First-principles data

Calculations on NbRuBi [F-43m] with r2SCAN meta-GGA yield a conventional cell volume of 247.3 Å³, a number of formula units Z of 4 and a volume per atom of 20.61 Å³.

Calculations on triclinic HfZrS4 (hafnium zirconium sulfide) [P-1] with PET-OMat-S+D3(BJ) (machine-learned potential) yield a unit cell volume of 519.9 Å³ and a number of formula units Z of 4.

With r2SCANh, we obtain for monoclinic YZn8In7Al8O32 [C2/m] a conventional cell volume of 1290 Å³, a number of formula units Z of 2 and a volume per atom of 11.52 Å³.

With r2SCAN+rVV10, we obtain for BaTlGeH [P3m1] a cell volume (4 atoms) of 96.56 Å³.

With GGA-PBEsol, we obtain for trigonal In4PAsSb2 [P3m1] a volume of the unit cell (8 atoms) of 244.8 Å³.

Calculations on orthorhombic Cr-Rh compound Cr3Rh13 [Amm2] with SevenNet-l3i5 (machine-learned potential) yield a volume of the conventional unit cell of 442.7 Å³ and a number of atoms in the cell of 32.

With GGA-PBEsol, we obtain for tetragonal Sr-Mg compound Sr8Mg [I4/mmm] a cell volume of 859.1 Å³ and a number of atoms in the cell of 18.

With GGA-PBE, we obtain for TiNb3WC5 [R3m] a volume of the unit cell (hexagonal axes) of 326.7 Å³ and a number of formula units Z of 3.

With GGA-PBEsol, we obtain for orthorhombic RuTiS4 (ruthenium titanium sulfide) [Cmmm] a unit-cell volume of 215.7 Å³ and a number of formula units Z of 2.

With SevenNet-0 (machine-learned potential), we obtain for orthorhombic W-Mo-Ir-Ag compound WMoIrAg [Pmm2] (remark: doubtful: it relaxed to a cell whose proportions differ from the given one's by over 8%) a cell volume of 62.74 Å³, a number of formula units Z of 1 and a volume per atom of 15.69 Å³.

With r2SCAN+rVV10, we obtain for KSn2I4Br [I4/mcm] a volume of the conventional unit cell (32 atoms) of 1146 Å³.

With HSE06 hybrid DFT, we obtain for orthorhombic Mg-Y-Sc-Ir compound Mg4YSc3Ir2 [Amm2] a unit cell volume (Z = 2) of 432.9 Å³.